Simulation summary

Q: What does DFT-r2SCAN give for tetragonal Mg3Pd12W (No. 123)?
A: The g(E_F) is 0.67 per eV per atom.